SrMg₂Bi₂ (P3̄m1) | r2SCAN+rVV10 | isochoric heat capacity (50 K): 55.0 J/(mol K) | isochoric heat capacity (100 K): 91.5 J/(mol K) | isochoric heat capacity (200 K): 114.0 J/(mol K) | isochoric heat capacity (298 K): 119.5 J/(mol K) | isochoric heat capacity (600 K): 123.5 J/(mol K) | isochoric heat capacity (1000 K): 124.0 J/(mol K)
Ag₆MgF₁₂ (R3̄) | r2SCAN | isochoric heat capacity (50 K): 133 J/(mol K) | isochoric heat capacity (100 K): 268 J/(mol K) | isochoric heat capacity (200 K): 391 J/(mol K) | isochoric heat capacity (298 K): 431 J/(mol K) | isochoric heat capacity (600 K): 462 J/(mol K) | isochoric heat capacity (1000 K): 469 J/(mol K)
AgF2 (Pbcn) | r2SCAN+rVV10 | isochoric heat capacity (50 K): 18.3 J/(mol K) | isochoric heat capacity (100 K): 38.4 J/(mol K) | isochoric heat capacity (200 K): 59.1 J/(mol K) | isochoric heat capacity (298 K): 66.6 J/(mol K) | isochoric heat capacity (600 K): 72.6 J/(mol K) | isochoric heat capacity (1000 K): 74.1 J/(mol K)
CrSnRuO₆ (P4₂nm) | r2SCAN+U | isochoric heat capacity (50 K): 14.4 J/(mol K) | isochoric heat capacity (100 K): 54.0 J/(mol K) | isochoric heat capacity (200 K): 123.3 J/(mol K) | isochoric heat capacity (298 K): 163.8 J/(mol K) | isochoric heat capacity (600 K): 206.1 J/(mol K) | isochoric heat capacity (1000 K): 216.9 J/(mol K)
Ba₄In₂Te₂Se₅ (P4/mbm) | r2SCAN+rVV10 | isochoric heat capacity (50 K): 174 J/(mol K) | isochoric heat capacity (100 K): 264 J/(mol K) | isochoric heat capacity (200 K): 307 J/(mol K) | isochoric heat capacity (298 K): 316 J/(mol K) | isochoric heat capacity (600 K): 322 J/(mol K) | isochoric heat capacity (1000 K): 324 J/(mol K)
Na₂UO₂Se₂ (C2/m) | r2SCAN | isochoric heat capacity (50 K): 58.1 J/(mol K) | isochoric heat capacity (100 K): 109.9 J/(mol K) | isochoric heat capacity (200 K): 144.2 J/(mol K) | isochoric heat capacity (298 K): 156.8 J/(mol K) | isochoric heat capacity (600 K): 168.7 J/(mol K) | isochoric heat capacity (1000 K): 172.2 J/(mol K)
LaNi4B (P6/mmm) | r2SCAN | isochoric heat capacity (50 K): 33.6 J/(mol K) | isochoric heat capacity (100 K): 81.0 J/(mol K) | isochoric heat capacity (200 K): 118.2 J/(mol K) | isochoric heat capacity (298 K): 132.6 J/(mol K) | isochoric heat capacity (600 K): 144.6 J/(mol K) | isochoric heat capacity (1000 K): 147.6 J/(mol K)
hexagonal HfRuP | r2SCAN | isochoric heat capacity (50 K): 19.5 J/(mol K) | isochoric heat capacity (100 K): 41.4 J/(mol K) | isochoric heat capacity (200 K): 61.2 J/(mol K) | isochoric heat capacity (298 K): 68.1 J/(mol K) | isochoric heat capacity (600 K): 72.9 J/(mol K) | isochoric heat capacity (1000 K): 74.1 J/(mol K)
delta-GeS₂ | r2SCAN+rVV10 | isochoric heat capacity (50 K): 18.3 J/(mol K) | isochoric heat capacity (100 K): 36.0 J/(mol K) | isochoric heat capacity (200 K): 57.0 J/(mol K) | isochoric heat capacity (298 K): 65.4 J/(mol K) | isochoric heat capacity (600 K): 72.3 J/(mol K) | isochoric heat capacity (1000 K): 73.8 J/(mol K); vs experimental value: GeS2 (phase not stated): heat capacity 15.702 cal/(mol K) (298 K)
MgHgSe₂ (Pmn2₁) | r2SCAN+rVV10 | isochoric heat capacity (50 K): 41.2 J/(mol K) | isochoric heat capacity (100 K): 68.0 J/(mol K) | isochoric heat capacity (200 K): 88.4 J/(mol K) | isochoric heat capacity (298 K): 94.4 J/(mol K) | isochoric heat capacity (600 K): 98.4 J/(mol K) | isochoric heat capacity (1000 K): 99.2 J/(mol K)
Ba₂NdMoO₆ (P1̄) | r2SCAN+U | isochoric heat capacity (50 K): 57 J/(mol K) | isochoric heat capacity (100 K): 118 J/(mol K) | isochoric heat capacity (200 K): 182 J/(mol K) | isochoric heat capacity (298 K): 210 J/(mol K) | isochoric heat capacity (600 K): 238 J/(mol K) | isochoric heat capacity (1000 K): 245 J/(mol K)
Ga₂(SeO₄)₃ (R3̄) | r2SCAN | isochoric heat capacity (50 K): 51 J/(mol K) | isochoric heat capacity (100 K): 133 J/(mol K) | isochoric heat capacity (200 K): 241 J/(mol K) | isochoric heat capacity (298 K): 303 J/(mol K) | isochoric heat capacity (600 K): 379 J/(mol K) | isochoric heat capacity (1000 K): 406 J/(mol K)
Pt₂CrSe₆ (C2/m) | r2SCAN+rVV10 | isochoric heat capacity (50 K): 64.8 J/(mol K) | isochoric heat capacity (100 K): 144.9 J/(mol K) | isochoric heat capacity (200 K): 198.9 J/(mol K) | isochoric heat capacity (298 K): 212.4 J/(mol K) | isochoric heat capacity (600 K): 221.4 J/(mol K) | isochoric heat capacity (1000 K): 223.2 J/(mol K)
tau-Zr(HPO₄)₂ | r2SCAN | isochoric heat capacity (50 K): 39 J/(mol K) | isochoric heat capacity (100 K): 84 J/(mol K) | isochoric heat capacity (200 K): 151 J/(mol K) | isochoric heat capacity (298 K): 194 J/(mol K) | isochoric heat capacity (600 K): 261 J/(mol K) | isochoric heat capacity (1000 K): 290 J/(mol K)
SmMnSbO (P4/nmm) | r2SCAN | isochoric heat capacity (50 K): 30.0 J/(mol K) | isochoric heat capacity (100 K): 58.0 J/(mol K) | isochoric heat capacity (200 K): 82.0 J/(mol K) | isochoric heat capacity (298 K): 90.4 J/(mol K) | isochoric heat capacity (600 K): 97.2 J/(mol K) | isochoric heat capacity (1000 K): 98.8 J/(mol K)
SrGa₄O₇ (Pmn2₁) | r2SCAN | isochoric heat capacity (50 K): 50 J/(mol K) | isochoric heat capacity (100 K): 109 J/(mol K) | isochoric heat capacity (200 K): 181 J/(mol K) | isochoric heat capacity (298 K): 226 J/(mol K) | isochoric heat capacity (600 K): 275 J/(mol K) | isochoric heat capacity (1000 K): 290 J/(mol K)
InPSeS₃ (P1) | r2SCAN+rVV10 | isochoric heat capacity (50 K): 43.2 J/(mol K) | isochoric heat capacity (100 K): 78.0 J/(mol K) | isochoric heat capacity (200 K): 115.2 J/(mol K) | isochoric heat capacity (298 K): 130.2 J/(mol K) | isochoric heat capacity (600 K): 144.0 J/(mol K) | isochoric heat capacity (1000 K): 147.6 J/(mol K)
AuBe5-type ZrNi₅ (F4̄3m) | r2SCAN | isochoric heat capacity (50 K): 33.0 J/(mol K) | isochoric heat capacity (100 K): 85.2 J/(mol K) | isochoric heat capacity (200 K): 126.0 J/(mol K) | isochoric heat capacity (298 K): 138.0 J/(mol K) | isochoric heat capacity (600 K): 146.4 J/(mol K) | isochoric heat capacity (1000 K): 148.8 J/(mol K)
Ag₂SiTe₃ (Cc) | r2SCAN+rVV10 | isochoric heat capacity (50 K): 73.8 J/(mol K) | isochoric heat capacity (100 K): 111.0 J/(mol K) | isochoric heat capacity (200 K): 135.0 J/(mol K) | isochoric heat capacity (298 K): 142.2 J/(mol K) | isochoric heat capacity (600 K): 147.6 J/(mol K) | isochoric heat capacity (1000 K): 148.8 J/(mol K)
Ba3Rh2HfO9 (P-3m1) | r2SCAN | isochoric heat capacity (50 K): 61 J/(mol K) | isochoric heat capacity (100 K): 156 J/(mol K) | isochoric heat capacity (200 K): 266 J/(mol K) | isochoric heat capacity (298 K): 312 J/(mol K) | isochoric heat capacity (600 K): 356 J/(mol K) | isochoric heat capacity (1000 K): 368 J/(mol K)
C₄H₄CdN₁₀ (Pbcn) | r2SCAN+rVV10 | isochoric heat capacity (50 K): 36 J/(mol K) | isochoric heat capacity (100 K): 84 J/(mol K) | isochoric heat capacity (200 K): 152 J/(mol K) | isochoric heat capacity (298 K): 207 J/(mol K) | isochoric heat capacity (600 K): 325 J/(mol K) | isochoric heat capacity (1000 K): 393 J/(mol K)
GdRuO4 (P-1) | r2SCAN | isochoric heat capacity (50 K): 18.0 J/(mol K) | isochoric heat capacity (100 K): 48.0 J/(mol K) | isochoric heat capacity (200 K): 93.0 J/(mol K) | isochoric heat capacity (298 K): 116.4 J/(mol K) | isochoric heat capacity (600 K): 139.2 J/(mol K) | isochoric heat capacity (1000 K): 145.8 J/(mol K)
MgVSi₂O₆ (C2/c) | r2SCAN+U | isochoric heat capacity (50 K): 13 J/(mol K) | isochoric heat capacity (100 K): 52 J/(mol K) | isochoric heat capacity (200 K): 121 J/(mol K) | isochoric heat capacity (298 K): 163 J/(mol K) | isochoric heat capacity (600 K): 217 J/(mol K) | isochoric heat capacity (1000 K): 236 J/(mol K)
SrIn₂Se₄ (Cccm) | r2SCAN+rVV10 | isochoric heat capacity (50 K): 76.3 J/(mol K) | isochoric heat capacity (100 K): 130.2 J/(mol K) | isochoric heat capacity (200 K): 161.0 J/(mol K) | isochoric heat capacity (298 K): 168.0 J/(mol K) | isochoric heat capacity (600 K): 172.9 J/(mol K) | isochoric heat capacity (1000 K): 174.3 J/(mol K)